Calculated properties

Compound; Symmetry; Case; Theory; Remark; Result
NbCrSi3C5; P3m1; -; r2SCAN; -; "mean density of states in a window of roughly ±0.2 eV centred on EF 0.263 states/eV per atom; spin polarization around the Fermi energy 17.24 %; maximum atom-resolved spin moment 2.183 μ_B"
ZrSc2Ag2S6; P-31m; holes; HSE06 + SOC; -; "absolute Seebeck coefficient S(T = 600 K) at doping level N = 1e+18 cm⁻³ 693 μV K⁻¹; absolute Seebeck coefficient S(T = 600 K) at doping level N = 1e+19 cm⁻³ 495 μV K⁻¹; absolute Seebeck coefficient S(T = 600 K) at doping level N = 1e+20 cm⁻³ 300 μV K⁻¹; absolute Seebeck coefficient S(T = 600 K) at doping level N = 1e+21 cm⁻³ 110 μV K⁻¹"
CoIrZrMg; F-43m; under biaxial strain of +1.5% in the (110) plane; MACE-MPA-0 (machine-learned potential); -; "strain energy per atom 5.137 meV per atom; average in-plane stress (tensile positive) 3.311 GPa"
Na2MnGeBr6; R3; -; r2SCAN+U+rVV10; -; "ΔE_hull 39 meV per atom; density 3.91 g cm⁻³"
C14H13AgClN5O4; P2_1/m; -; r2SCAN+rVV10; -; "N 2p orbital occupancy per atom 3.5; mean energy of the filled nitrogen 2p states measured from the valence band edge -4.26 eV; H 1s orbital occupancy per atom 0.7; mean energy of the filled hydrogen 1s states measured from the valence band edge -6.13 eV; Cl 3p orbital occupancy per atom 1.4; mean energy of the filled chlorine 3p states measured from the valence band edge -8.37 eV"
inverse spinel In2MgO4; Imma; electrons; HSE06 + SOC; -; "absolute Seebeck coefficient S(T = 900 K) at doping level N = 1e+18 cm⁻³ -464 μV K⁻¹; absolute Seebeck coefficient S(T = 900 K) at doping level N = 1e+19 cm⁻³ -270 μV K⁻¹; absolute Seebeck coefficient S(T = 900 K) at doping level N = 1e+20 cm⁻³ -106 μV K⁻¹"
V2PdSe4S2; C2/m; -; r2SCAN+rVV10; -; B0 45 GPa
Mn2HfWO8; Cmmm; -; r2SCAN+U; -; "ΔE_hull 52 meV per atom; density 7.23 g cm⁻³"
Mo3Mn; Fm-3m; -; r2SCAN; -; "density 9.47 g cm⁻³; energy above the convex hull of competing phases 127 meV per atom; crystal binding energy relative to isolated atoms 4.90 eV atom⁻¹; density of states at the Fermi energy 0.89 per eV per atom"
ThGeSe; I4/mmm; -; r2SCAN + SOC; The undoped crystal's own electrons and holes change the coefficient by 10 μV/K or more up to 10²¹ per cm³ at 300 K, up to 10²¹ at 600 K and up to 10²¹ at 900 K, and the second set's often at heavier doping and lower temperature too. Those values hang on the overlap, and on giving electrons and holes the same relaxation time. r2SCAN can close a real gap; "undoped thermopower at 300 K with ∇T along a 47 μV K⁻¹; undoped thermopower at 600 K with ∇T along a 57 μV K⁻¹; undoped thermopower at 900 K with ∇T along a 44 μV K⁻¹; thermoelectric power of the undoped crystal parallel to the c axis at 300 K 4 μV K⁻¹; thermoelectric power of the undoped crystal parallel to the c axis at 600 K 4 μV K⁻¹"
ordered Cd0.2Zn0.8O; I-4m2; lithium replacing cadmium; r2SCAN with HSE06 band edges; further charges may be stable; "number of unpaired electrons (q = 0) 1; number of unpaired electrons (q = -1) 0.00"
SrGaTaO5; C2/c; La on Sr's site, in the growth that favours it most; r2SCAN with HSE06 band edges; further charges may be stable; "formation energy at the VBM for charge state +1 -3.57 eV; formation energy at the VBM for charge state 0 1.23 eV"
Ti3Nb2C3N2; R3m; (01-15) surface; r2SCAN; -; surface energy 2.38 J/m2
V2MnBaK2O8; P-3m1; under biaxial strain of +1% in the (11-20) plane; HSE06; -; maximum atom-resolved spin moment 4.551 μ_B
Ga3AlBa2O8; P1; -; HSE06; -; E_form -2.52 eV atom⁻¹
ordered Hg0.2Cd0.8Te(11-20); R3m; -; r2SCAN+rVV10; -; "surface EA (semi-local DFT) 4.59 eV; E_vac − E_VBM (semilocal DFT) 5.29 eV"